Ti8Mg2N11 (space group P-1, triclinic)
functional: r2SCAN meta-GGA
volume of the unit cell (21 atoms): 206.2 Å³